Within r2SCAN, Ni3Zn3Ge in R-3m is found to have an average volume per atom of 13 Å^3/atom.